Calculated properties

## Cu2ZnGeTe3S in Cm, monoclinic
r2SCAN+rVV10 results
average 400–700 nm optical absorption per particle volume for a small spherical nanoparticle in water: 7.2 μm² per μm³